DFT results

- cubic gallium phosphide, Mg_{Ga}-S_{P}: DFT-HSE06 (remark: shallow levels aren't counted) only stable charge 0 e
- 2H-tungsten diselenide, Mo_{W} center: DFT-HSE06 (remark: shallow levels aren't counted) only stable charge 0 e
- rhombohedral lanthanum aluminate, Si_{Al} center: DFT-HSE06 (remark: shallow levels aren't counted) only stable charge 1 e
- wurtzite gallium nitride in P6_3mc, Sc_{Ga} center: DFT-HSE06 (remark: shallow levels aren't counted) only stable charge 0 e
- beta-Ga2O3 in C2/m, In on Ga's site next to Sn on Ga's site: DFT-HSE06 (remark: shallow levels aren't counted) only stable charge 1 e
- zinc-blende gallium arsenide in F-43m, Sn_{Ga}-Zn_{Ga}: DFT-HSE06 (remark: shallow levels aren't counted) only stable charge 0 e